DFT results

Compound; Symmetry; Theory; Volume of the conventional unit cell (hexagonal axes) [Å³]; Number of atoms in the cell; Volume per atom [Å³]
Zr3CN; R-3; DFT-r2SCAN; 449.0; 30; 14.97